First-principles data

| Compound | Symmetry | Theory | Modulus of rigidity [GPa] | E-modulus [GPa] |
|---|---|---|---|---|
| Mo2CuAl2B2 | Cmmm | r²SCAN | 109 | 278 |
| EuGeSi | P-3m1 | r²SCAN | 39 | 96 |